1. Ga3 La2 Pd1 (space group Fmmm, orthorhombic): r²SCAN mean Bader basin volume (La) 23.2 Å³, mean Bader basin volume (Pd) 25.3 Å³, mean Bader basin volume (Ga) 23.1 Å³
2. Ag1 Nb1 O3 (space group Cmcm, orthorhombic), holes: HSE06 + spin-orbit coupling Seebeck coefficient at 900 K (doping 1e+18 per cm³) 874 μV/K, Seebeck coefficient at 900 K (doping 1e+19 per cm³) 675 μV/K, Seebeck coefficient at 900 K (doping 1e+20 per cm³) 477 μV/K, Seebeck coefficient at 900 K (doping 1e+21 per cm³) 283 μV/K
3. Ag1 Al1 La6 (space group I4/mmm, tetragonal): r²SCAN interband ε2 (0.5 eV) 73, interband ε2 (0.75 eV) 71, interband ε2 (1 eV) 53, interband ε2 (1.25 eV) 48, interband ε2 (1.5 eV) 35, interband ε2 (2 eV) 25
4. Ge1 Ta1 W2 (space group P42/mmc, tetragonal): r²SCAN magnetic moment 0.00 μB per atom
5. Ca1 Ge2 Ir1 Pt1 (space group I-4m2, tetragonal): r²SCAN field gradient Vzz (Ca) -1.19 ×10²¹ V/m², field gradient's asymmetry (Ca) 0.00, quadrupole coupling size (Ca) 1.18 MHz, highest NQR line (Ca) 0.252 MHz, field gradient Vzz (Ge) -3.35 ×10²¹ V/m², field gradient's asymmetry (Ge) 0.28
6. Am2Zr2O7 pyrochlore: r²SCAN field gradient Vzz (Zr) 14.3 ×10²¹ V/m², field gradient's asymmetry (Zr) 0.00, quadrupole coupling size (Zr) 60.7 MHz, highest NQR line (Zr) 18.2 MHz
7. Ba1 F6 Ir1 (space group R-3, rhombohedral), neutral fluorine vacancy defect, fluorine-rich environment: r²SCAN formation energy 4.12 eV
8. F6 Hg1 Ni1 Zn1 (space group P-31c, trigonal): r²SCAN+U formation energy -2.16 eV per atom
9. LiSrBS3 (space group Pnma): HSE06 computed least direct gap 3.46 eV, computed band gap with spin-orbit coupling 3.42 eV
10. O6 Ra2 Re1 Sc1 (space group Fm-3m, cubic): r²SCAN computed band gap 0.00 eV
11. In1 Li1 O2 (space group I-42d, tetragonal): r²SCAN mean electronic relative permittivity 3.708, long-wavelength refractive index (mean over directions) 1.926, birefringence (extraordinary less ordinary index) 0.043
12. B2 Co3 Zr1(11-20) slab (space group R-3m, rhombohedral), terminated by B over 2 B and, on the other side, terminated by Zr3Co3 over B: r²SCAN mean surface energy 2.90 J/m², mean tensile surface stress averaged over directions 1.3 N/m
13. Cs2 Ga1 I4 K1 (space group P2/m, monoclinic): HSE06 computed least direct gap 3.97 eV, computed band gap with spin-orbit coupling 3.70 eV, computed least direct gap with spin-orbit coupling 3.86 eV
14. Al1 Ga1 Ni1 O4 (space group Imma, orthorhombic): r²SCAN+U and HSE06 strongest infrared line 622 cm-1, strongest infrared line's intensity 602 km/mol, total infrared intensity 4539 km/mol, highest polar longitudinal frequency 804 cm-1
15. La4Mg5Co2 (space group P2/m): r²SCAN formation energy 0.02 eV per atom
16. Mg3 S1 Se2 (space group Cc, monoclinic), nitrogen at the selenium position, at (0.38, 0.25, 0.63), Wyckoff 4a: HSE06 transition level above valence band (0/-1) 0.88 eV, transition level below conduction band (0/-1) 2.97 eV